Computed values

r2SCAN+rVV10 gives a MgO(100)/Ge(100) junction, coincidence cell 3 a work of separation of 0.358 J/m², a shortest distance across of 2.85 Å and an interface dipole of -0.309 eV.

r2SCAN+rVV10 predicts that a cubic HfO$_2$(111)/BaZrO$_3$(100) junction has a work of separation of 1.61 J/m², a shortest distance across of 2.02 Å and an interface dipole of 1.38 eV.

r2SCAN+rVV10 predicts that a LaB$_6$(111)/SiO$_2$(101) [I-42d] junction (remark: this method failed a lab check: work of separation) has a work of separation of 0.59 J/m².

r2SCAN+rVV10 predicts that P6/mmm TaB2(10-12) on I4/mmm TaNi2(001) has a work of separation of 5.10 J/m², a shortest distance across of 2.03 Å and a contact potential of -0.22 eV.

r2SCAN+rVV10 predicts that a Pt(111)/FeNi$_3$(111) junction has a work of separation of 4.62 J/m², a shortest distance across of 2.40 Å and a contact potential of 0.60 eV.

r2SCAN+rVV10 gives P63/mmc WSe2(0001) on P63/mmc K3As(0001) a work of separation of 0.353 J/m², a shortest distance across of 3.37 Å and an interface dipole of 1.76 eV.

r2SCAN+rVV10 gives V(110) on YF3(010) (β-YF3 structure) (remark: this method failed a lab check: a work of adhesion's change between two substrates) a work of separation of 0.700 J/m², a work of adhesion (at most twice the metal's surface energy) of 0.698 J/m² and a contact angle of 140 degrees.

r2SCAN+rVV10 predicts that a Pt(111)/InN(0001)A junction (remark: this method failed a lab check: work of separation) has a work of separation of 3.20 J/m².

r2SCAN+rVV10 predicts that a tetragonal YSi$_2$(001)/Ni$_2$Ge(001) junction, coincidence cell 2 has a work of separation of 3.98 J/m², a shortest distance across of 2.25 Å and a contact potential of -0.167 eV.

r2SCAN+rVV10 gives Pd(001) deposited on LaAlO$_3$(10−14) (remark: this method failed a lab check: a work of adhesion's change between two substrates) a work of separation of 1.43 J/m², a work of adhesion (at most twice the metal's surface energy) of 1.43 J/m² and a contact angle of 108 degrees.

r2SCAN+rVV10 gives a cubic GeTe(100)/Al$_5$C$_3$N(0001) junction a work of separation of 0.56 J/m², a shortest distance across of 2.18 Å and an interface dipole of 0.49 eV.

r2SCAN+rVV10 predicts that an Al(111)/V$_3$Sb(100) junction, coincidence cell 4 has a work of separation of 3.30 J/m², a shortest distance across of 2.57 Å and a contact potential of 0.506 eV.

r2SCAN+rVV10 predicts that Fm-3m NiO(100) on C2/m Ga2O3(100) has a work of separation of 2.29 J/m², a shortest distance across of 2.00 Å and an interface dipole of -0.391 eV.

r2SCAN+rVV10 predicts that a NbRu(111)/KPrS$_2$(10-14) junction (remark: this method failed a lab check: work of separation) has a work of separation of 1.77 J/m².

r2SCAN+rVV10 gives a Hf(10-11)/YPO$_4$(110) junction (remark: this method failed a lab check: work of separation) a work of separation of 1.52 J/m².

r2SCAN+rVV10 predicts that Im-3m Mo(110) on P63/mmc Tm(0001) has a work of separation of 3.72 J/m², a shortest distance across of 2.79 Å and a contact potential of 1.31 eV.